First-principles data

With DFT-r2SCAN, we obtain for NaAlSi3O8 (space group P-1) a n(Al 3p) per atom summed over filled states of 0.7, an occupied Al 3p band centre relative to the VBM of -3.36 eV, a n(Si 3p) per atom summed over filled states of 0.9, an occupied Si 3p band centre relative to the VBM of -4.47 eV, a n(O 2p) per atom summed over filled states of 5.2 and an occupied O 2p band centre relative to the VBM of -2.60 eV.